Simulation summary

r2SCAN predicts that Ce2Au2ZnGe (Pmc21) has a net magnetic moment of 2.15 μB per formula unit.
r2SCAN gives YAlO3 (Imma) a net magnetic moment of 0.00 μB per formula unit.
rVV10 gives ReMoTe$_{4}$ (P$\bar{6}$m2) (remark: another spin order may be lower) a net magnetic moment of 0.51 μB per formula unit.
PBEsol gives MnFeNi (Imm2) (remark: doubtful) a net magnetic moment of 0.03 μB per formula unit.